First-principles data

1. Sr2ZnMoO6 (No. 87), point defect H_i: r2SCAN with HSE06 band edges (remark: further charges may be stable) FWHM at 300 K of the luminescence from hole capture by a centre of charge 0 0.61 eV